PET-MAD-S 1.6 (machine-learned potential) predicts that Ta₄Se₃S₅ in Cm (remark: doubtful: it includes the strain energy of another functional's geometry) has a ΔH_mix relative to TaS₂ (R3̄m) and TaSe₂ (R3̄m) of 1.787 meV/atom.